DFT results

We ran DFT-PBEsol on TaTi (space group P4/nmm) (4:4 superlattice) and found that its density of states within about 0.4 eV of the Fermi level is 1.759 states/eV per atom.
We ran r2SCAN+rVV10 with HSE06 band edges on the point defect Si_W in 2H-WS₂ (space group P6₃/mmc) (in the growth environment that most promotes this defect) and found that its formation energy with Fermi level at valence band top (charge +1) is 4.25 eV, its formation energy with Fermi level at valence band top (charge 0) is 3.92 eV, its formation energy with Fermi level at valence band top (charge -1) is 4.22 eV and its formation energy with Fermi level at valence band top (charge -2) is 5.10 eV.
We ran r2SCAN with HSE06 band edges on largely disordered Ir3Lu on amorphous Al2O3 with 7 O/nm² between them (remark: a learned potential made the glass; doubtful) and found that its hole barrier is 3.371 eV.
We ran DFT-r2SCAN on Ca₂Al (space group I4/mmm) and found that its interband ε2 (3 eV) is 6.2 and its interband ε2 (5 eV) is 2.4.